Computed values

AgNb8 in I4/mmm; GFN1-xTB (tight binding); lowest zone-centre optic mode frequency (negative when imaginary): 59.99 1/cm
CrO12P4 in C2/c; HSE; magnitude of the largest Cr magnetic moment within atomic spheres: 1.92 Bohr magnetons
O8Ru3Sr2 in C2/m; r²SCAN; average Bader charge of Sr: 1.66 e; average Bader charge of Ru: 1.81 e; average Bader charge of O: -1.09 e
Al4CoO8Zn in F-43m; r²SCAN+rVV10; enthalpy of formation: -2.86 eV/atom
As3H5O10 in P-1, n-type carriers; HSE06 with spin–orbit coupling; Seebeck coefficient (1e+18 cm⁻³ doping, 600 K): -502 μV K⁻¹; Seebeck coefficient (1e+19 cm⁻³ doping, 600 K): -307 μV K⁻¹; Seebeck coefficient (1e+20 cm⁻³ doping, 600 K): -131 μV K⁻¹
Nb5Ta4W in P4/mmm; r²SCAN; mean Bader atomic volume of tantalum: 18.7 Å3; mean Bader atomic volume of niobium: 16.6 Å3; mean Bader atomic volume of tungsten: 20.0 Å3
glassy Al2O3-Li2O (33 mol% Li2O, balance Al2O3); r²SCAN+rVV10 (remark: a learned potential made the glass); ρ: 2.745 g cm⁻³; modulus of elasticity in tension: 117.296 GPa; mean coordination of the cations: 4.156; mean nearest-neighbour bond distance: 1.847 Å; E_form: -3.011 eV/atom
B4Ce3Co11 in P6/mmm; r²SCAN; mean Bader atomic volume of cerium: 17.5 Å3; mean Bader atomic volume of cobalt: 11.8 Å3; mean Bader atomic volume of boron: 8.0 Å3